{"compound": "K2AgTaS4", "space_group": "#70", "method": "r2SCAN+rVV10", "hole mass (along a) [m_e]": 0.86, "hole mass (along b) [m_e]": 2.0, "hole mass (along c) [m_e]": 3.3}
{"compound": "Rb2NaSc3F12", "space_group": "R-3m", "method": "DFT-r2SCAN", "hole mass (in the ab plane) [m_e]": 18, "hole mass (along c) [m_e]": 3.7}
{"compound": "K2PdH4", "space_group": "#139", "method": "DFT-r2SCAN", "hole mass (in the ab plane) [m_e]": 18, "hole mass (along c) [m_e]": 4.5}
{"compound": "Tl4TiS4", "space_group": "#14", "method": "r2SCAN+rVV10", "hole mass (along b) [m_e]": 2.1, "hole mass (at 7° from the normal to the bc plane) [m_e]": 2.9, "hole mass (at 7° from c) [m_e]": 7.3}
{"compound": "Li2CuNiO4", "space_group": "#15", "method": "r2SCAN+U", "hole mass (at 18° from a) [m_e]": 1.2, "hole mass (at 18° from the normal to the ab plane) [m_e]": 1.7, "hole mass (along b) [m_e]": 2.8}
{"compound": "Na2SrCeBr8", "space_group": "#10", "method": "r2SCAN+rVV10", "hole mass (at 9° from [101]) [m_e]": 2.9, "hole mass (at 6° from [10−1]) [m_e]": 19}
{"compound": "C36H30As2N2O4Pd", "space_group": "#2", "method": "r2SCAN+rVV10", "hole mass (at 19° from c) [m_e]": 17, "hole mass (at 14° from [111]) [m_e]": 32}
{"compound": "Ag2UO2F4", "space_group": "#12", "method": "DFT-r2SCAN", "hole mass (along c) [m_e]": 3.2, "hole mass (along b) [m_e]": 18, "hole mass (normal to the bc plane) [m_e]": 30}
{"compound": "RbAu3Se2", "space_group": "#164", "method": "r2SCAN+rVV10", "hole mass (in the ab plane) [m_e]": 0.39, "hole mass (along c) [m_e]": 0.96}
{"compound": "CsAgZrSe2S", "space_group": "#11", "method": "r2SCAN+rVV10", "hole mass (along b) [m_e]": 0.37, "hole mass (along [101]) [m_e]": 1.2, "hole mass (at 5° from [10−1]) [m_e]": 13}
{"compound": "BiTiTaO6", "space_group": "#163", "method": "DFT-r2SCAN", "hole mass (in the ab plane) [m_e]": 0.56, "hole mass (along c) [m_e]": 0.60}
{"compound": "CsZnAs", "space_group": "#187", "method": "r2SCAN+rVV10", "hole mass (in the ab plane) [m_e]": 0.30, "hole mass (along c) [m_e]": 13}
{"compound": "RbHfSe3", "space_group": "#12", "method": "r2SCAN+rVV10", "hole mass (along b) [m_e]": 0.36, "hole mass (at 24° from the normal to the ab plane) [m_e]": 0.50}
{"compound": "Cs2RbInAs2", "space_group": "#72", "method": "r2SCAN+rVV10", "hole mass (along a) [m_e]": 0.83, "hole mass (along c) [m_e]": 1.3, "hole mass (along b) [m_e]": 3.8}
{"compound": "CaSO4·2H2O", "space_group": "C2/c", "method": "r2SCAN+rVV10", "hole mass (at 17° from c) [m_e]": 7.3, "hole mass (at 17° from the normal to the bc plane) [m_e]": 21, "hole mass (along b) [m_e]": 44}
{"compound": "La2Mo2O9", "space_group": "P1", "method": "DFT-r2SCAN", "hole mass (at 6° from c) [m_e]": 3.1, "hole mass (at 5° from the normal to the bc plane) [m_e]": 13, "hole mass (along b) [m_e]": 24}
{"compound": "K2CdSnBr6", "space_group": "#146", "method": "r2SCAN+rVV10", "hole mass (in the ab plane) [m_e]": 1.0, "hole mass (along c) [m_e]": 0.87}
{"compound": "Ca2BN2F", "space_group": "#62", "method": "DFT-r2SCAN", "hole mass (along b) [m_e]": 0.93, "hole mass (along a) [m_e]": 1.5, "hole mass (along c) [m_e]": 1.9}
{"compound": "HoPaSi2O8", "space_group": "#119", "method": "DFT-r2SCAN", "hole mass (in the ab plane) [m_e]": 2.3, "hole mass (along c) [m_e]": 4.1}
{"compound": "RbCeMnO4", "space_group": "#74", "method": "r2SCAN+U", "hole mass (along a) [m_e]": 0.78, "hole mass (along c) [m_e]": 12, "hole mass (along b) [m_e]": 16}
{"compound": "Ga3AlO6", "space_group": "#148", "method": "DFT-r2SCAN", "hole mass (in the ab plane) [m_e]": 2.3, "hole mass (along c) [m_e]": 2.3}
{"compound": "K2Cd3Br8", "space_group": "#12", "method": "r2SCAN+rVV10", "hole mass (along b) [m_e]": 3.5, "hole mass (along c) [m_e]": 4.7}
{"compound": "SiO2", "space_group": "#58", "method": "DFT-r2SCAN", "hole mass (along c) [m_e]": 2.8, "hole mass (along b) [m_e]": 2.9, "hole mass (along a) [m_e]": 15}
{"compound": "Cs2TiCl2F4", "space_group": "#12", "method": "r2SCAN+rVV10", "hole mass (along b) [m_e]": 3.2, "hole mass (at 6° from the normal to the bc plane) [m_e]": 9.8, "hole mass (at 6° from c) [m_e]": 13}